Task: estimate the r2SCAN result for Sc2MgRu (P4/mmm, #123).
Answer: n(Sc 3d) per atom summed over filled states 1.9, EF-referenced center of mass of the occupied Sc 3d partial DOS -1.80 eV, n(Ru 4d) per atom summed over filled states 7.5 and EF-referenced center of mass of the occupied Ru 4d partial DOS -2.26 eV